Calculated properties

DFT (r2SCAN) gives CuMgZn2Se4 (I-42m, no. 121) a vibrational free energy (50 K) of 28 meV/atom, a vibrational free energy (100 K) of 23 meV/atom, a vibrational free energy (200 K) of 2 meV/atom, a vibrational free energy (298 K) of -31 meV/atom, a vibrational free energy (600 K) of -174 meV/atom and a vibrational free energy (1000 K) of -423 meV/atom.

r2SCAN+U gives BaNiF5 (P212121, no. 19) a vibrational free energy (50 K) of 50 meV/atom, a vibrational free energy (100 K) of 48 meV/atom, a vibrational free energy (200 K) of 34 meV/atom, a vibrational free energy (298 K) of 12 meV/atom, a vibrational free energy (600 K) of -94 meV/atom and a vibrational free energy (1000 K) of -293 meV/atom.

DFT (r2SCAN) gives CoAs (Pnma) a vibrational free energy (50 K) of 36 meV/atom, a vibrational free energy (100 K) of 34 meV/atom, a vibrational free energy (200 K) of 19 meV/atom, a vibrational free energy (298 K) of -6 meV/atom, a vibrational free energy (600 K) of -125 meV/atom and a vibrational free energy (1000 K) of -342 meV/atom.

DFT (r2SCAN) gives spinel Mg2GeO4 a vibrational free energy (50 K) of 79 meV/atom, a vibrational free energy (100 K) of 79 meV/atom, a vibrational free energy (200 K) of 74 meV/atom, a vibrational free energy (298 K) of 63 meV/atom, a vibrational free energy (600 K) of -4 meV/atom and a vibrational free energy (1000 K) of -148 meV/atom.

DFT (r2SCAN) gives Pt7Cu (Fm-3m, no. 225) a vibrational free energy (50 K) of 22 meV/atom, a vibrational free energy (100 K) of 17 meV/atom, a vibrational free energy (200 K) of -8 meV/atom, a vibrational free energy (298 K) of -44 meV/atom, a vibrational free energy (600 K) of -198 meV/atom and a vibrational free energy (1000 K) of -463 meV/atom.

DFT (r2SCAN) predicts that CaSnO3 (Pnma) has a vibrational free energy (50 K) of 63 meV/atom, a vibrational free energy (100 K) of 61 meV/atom, a vibrational free energy (200 K) of 53 meV/atom, a vibrational free energy (298 K) of 36 meV/atom, a vibrational free energy (600 K) of -51 meV/atom and a vibrational free energy (1000 K) of -222 meV/atom.

DFT (r2SCAN) predicts that Sr3Ga2P4 (C2/c, no. 15) has a vibrational free energy (50 K) of 33 meV/atom, a vibrational free energy (100 K) of 29 meV/atom, a vibrational free energy (200 K) of 11 meV/atom, a vibrational free energy (298 K) of -18 meV/atom, a vibrational free energy (600 K) of -149 meV/atom and a vibrational free energy (1000 K) of -383 meV/atom.

r2SCAN+rVV10 gives BaCaMgSb2 (Cmc21, no. 36) a vibrational free energy (50 K) of 23 meV/atom, a vibrational free energy (100 K) of 17 meV/atom, a vibrational free energy (200 K) of -8 meV/atom, a vibrational free energy (298 K) of -44 meV/atom, a vibrational free energy (600 K) of -200 meV/atom and a vibrational free energy (1000 K) of -467 meV/atom.

r2SCAN+rVV10 predicts that C14H14Cu2I2N4 (P-1, no. 2) has a vibrational free energy (50 K) of 199 meV/atom, a vibrational free energy (100 K) of 198 meV/atom, a vibrational free energy (200 K) of 191 meV/atom, a vibrational free energy (298 K) of 181 meV/atom, a vibrational free energy (600 K) of 128 meV/atom and a vibrational free energy (1000 K) of 22 meV/atom.

r2SCAN+rVV10 predicts that Y4TeSe5 (C2/m, no. 12) has a vibrational free energy (50 K) of 24 meV/atom, a vibrational free energy (100 K) of 18 meV/atom, a vibrational free energy (200 K) of -6 meV/atom, a vibrational free energy (298 K) of -41 meV/atom, a vibrational free energy (600 K) of -194 meV/atom and a vibrational free energy (1000 K) of -456 meV/atom.

DFT (r2SCAN) gives Bi2Cu5B4O14 (P-1, no. 2) a vibrational free energy (50 K) of 87 meV/atom, a vibrational free energy (100 K) of 85 meV/atom, a vibrational free energy (200 K) of 75 meV/atom, a vibrational free energy (298 K) of 58 meV/atom, a vibrational free energy (600 K) of -24 meV/atom and a vibrational free energy (1000 K) of -185 meV/atom.

r2SCAN+rVV10 gives Ag2ScAlSe4 (Pmn21) a vibrational free energy (50 K) of 27 meV/atom, a vibrational free energy (100 K) of 20 meV/atom, a vibrational free energy (200 K) of -6 meV/atom, a vibrational free energy (298 K) of -43 meV/atom, a vibrational free energy (600 K) of -199 meV/atom and a vibrational free energy (1000 K) of -465 meV/atom.

DFT (r2SCAN) gives La2Zr2O5Se2 (I4/mmm, no. 139) a vibrational free energy (50 K) of 49 meV/atom, a vibrational free energy (100 K) of 46 meV/atom, a vibrational free energy (200 K) of 33 meV/atom, a vibrational free energy (298 K) of 10 meV/atom, a vibrational free energy (600 K) of -99 meV/atom and a vibrational free energy (1000 K) of -300 meV/atom.

r2SCAN+rVV10 predicts that MgZn4Te5 (P3m1, no. 156) has a vibrational free energy (50 K) of 24 meV/atom, a vibrational free energy (100 K) of 17 meV/atom, a vibrational free energy (200 K) of -8 meV/atom, a vibrational free energy (298 K) of -45 meV/atom, a vibrational free energy (600 K) of -201 meV/atom and a vibrational free energy (1000 K) of -469 meV/atom.

r2SCAN+rVV10 gives CuAlCr4Te8 (F-43m, no. 216) a vibrational free energy (50 K) of 28 meV/atom, a vibrational free energy (100 K) of 23 meV/atom, a vibrational free energy (200 K) of 2 meV/atom, a vibrational free energy (298 K) of -31 meV/atom, a vibrational free energy (600 K) of -174 meV/atom and a vibrational free energy (1000 K) of -423 meV/atom.

DFT (r2SCAN) predicts that ZnMoN2 (P63mc) has a vibrational free energy (50 K) of 75 meV/atom, a vibrational free energy (100 K) of 74 meV/atom, a vibrational free energy (200 K) of 67 meV/atom, a vibrational free energy (298 K) of 52 meV/atom, a vibrational free energy (600 K) of -25 meV/atom and a vibrational free energy (1000 K) of -181 meV/atom.

DFT (r2SCAN) predicts that Ti3B2 (P4/mbm, no. 127) has a vibrational free energy (50 K) of 64 meV/atom, a vibrational free energy (100 K) of 64 meV/atom, a vibrational free energy (200 K) of 57 meV/atom, a vibrational free energy (298 K) of 42 meV/atom, a vibrational free energy (600 K) of -39 meV/atom and a vibrational free energy (1000 K) of -202 meV/atom.

DFT (r2SCAN) gives LaSiP3 (P21/c) a vibrational free energy (50 K) of 47 meV/atom, a vibrational free energy (100 K) of 44 meV/atom, a vibrational free energy (200 K) of 30 meV/atom, a vibrational free energy (298 K) of 7 meV/atom, a vibrational free energy (600 K) of -103 meV/atom and a vibrational free energy (1000 K) of -308 meV/atom.

DFT (r2SCAN) predicts that YScIrO6 (P-31c, no. 163) has a vibrational free energy (50 K) of 67 meV/atom, a vibrational free energy (100 K) of 66 meV/atom, a vibrational free energy (200 K) of 57 meV/atom, a vibrational free energy (298 K) of 41 meV/atom, a vibrational free energy (600 K) of -44 meV/atom and a vibrational free energy (1000 K) of -212 meV/atom.

DFT (r2SCAN) gives HfMnSi (Pnma, no. 62) a vibrational free energy (50 K) of 42 meV/atom, a vibrational free energy (100 K) of 40 meV/atom, a vibrational free energy (200 K) of 26 meV/atom, a vibrational free energy (298 K) of 2 meV/atom, a vibrational free energy (600 K) of -111 meV/atom and a vibrational free energy (1000 K) of -319 meV/atom.

r2SCAN+rVV10 gives Cs2KBP2 (C2/m) a vibrational free energy (50 K) of 35 meV/atom, a vibrational free energy (100 K) of 27 meV/atom, a vibrational free energy (200 K) of -1 meV/atom, a vibrational free energy (298 K) of -39 meV/atom, a vibrational free energy (600 K) of -197 meV/atom and a vibrational free energy (1000 K) of -465 meV/atom.

r2SCAN+U predicts that Tm2V2O7 (Fd-3m, no. 227) has a vibrational free energy (50 K) of 62 meV/atom, a vibrational free energy (100 K) of 60 meV/atom, a vibrational free energy (200 K) of 49 meV/atom, a vibrational free energy (298 K) of 31 meV/atom, a vibrational free energy (600 K) of -63 meV/atom and a vibrational free energy (1000 K) of -243 meV/atom.

DFT (r2SCAN) predicts that 2H-CuAlO2 (P63/mmc, no. 194) has a vibrational free energy (50 K) of 78 meV/atom, a vibrational free energy (100 K) of 77 meV/atom, a vibrational free energy (200 K) of 70 meV/atom, a vibrational free energy (298 K) of 56 meV/atom, a vibrational free energy (600 K) of -18 meV/atom and a vibrational free energy (1000 K) of -171 meV/atom.

DFT (r2SCAN) predicts that BaPr2ZnS5 (I4/mcm, no. 140) has a vibrational free energy (50 K) of 30 meV/atom, a vibrational free energy (100 K) of 26 meV/atom, a vibrational free energy (200 K) of 6 meV/atom, a vibrational free energy (298 K) of -26 meV/atom, a vibrational free energy (600 K) of -164 meV/atom and a vibrational free energy (1000 K) of -407 meV/atom.